Calculated properties

| Formula | Space group | Case | Method | Result |
|---|---|---|---|---|
| hexagonal Gd3MnGaS7 | P63, no. 173 | temperature: 300 K | r2SCAN | a-axis κph within one 100 nm crystallite 1.0 W m⁻¹ K⁻¹; κL along b in a single 100 nm grain 1.0 W m⁻¹ K⁻¹; intragrain lattice thermal conductivity along c for a grain size of 100 nm 1.6 W m⁻¹ K⁻¹ |
| Ca4Ta6O19 | I23 | - | r2SCAN | ion-clamped dielectric constant 4.09; ε_ionic 32.8; optical index n 2.02; double refraction 0.000; below-gap reflectance 0.115; electronic polarisability 48.1 Å³ per formula unit |